Calculated properties

tetragonal Ac2MgGeO6 (space group P4/mmm, No. 123) by r2SCAN → E_above_hull 32 meV per atom, cohesion energy 6.06 eV atom⁻¹, calculated density 8.75 g/cc, formation energy with SOC -3.082 eV atom⁻¹
K2CaCl6 (space group C2/m) by r2SCAN+rVV10 → E_above_hull 61 meV per atom, cohesion energy 3.30 eV atom⁻¹, calculated density 2.15 g/cc
tetragonal BaScSe2F (space group P4/mmm, No. 123) by r2SCAN → E_above_hull 4 meV per atom, cohesion energy 5.17 eV atom⁻¹, calculated density 4.99 g/cc
orthorhombic BSCl (space group Pnma, No. 62) by r2SCAN+rVV10 → E_above_hull 35 meV per atom, cohesion energy 4.32 eV atom⁻¹, calculated density 2.50 g/cc
monoclinic potassium titanium chloride KTi2Cl7 (space group P21/m, No. 11) by r2SCAN+U+rVV10 → E_above_hull 2 meV per atom, calculated density 2.55 g/cc
monoclinic yttrium scandium sulfide YSc3S6 (space group P21/m, No. 11) by r2SCAN → E_above_hull 30 meV per atom, cohesion energy 5.62 eV atom⁻¹, calculated density 3.39 g/cc
monoclinic GaHTe (space group Cm, No. 8) by r2SCAN+rVV10 → E_above_hull 20 meV per atom, cohesion energy 2.88 eV atom⁻¹, calculated density 4.29 g/cc, formation energy with SOC -0.254 eV atom⁻¹
triclinic C20H22Mo2N2O8 (space group P-1, No. 2) by r2SCAN+rVV10 → E_above_hull 191 meV per atom, cohesion energy 5.02 eV atom⁻¹, calculated density 1.97 g/cc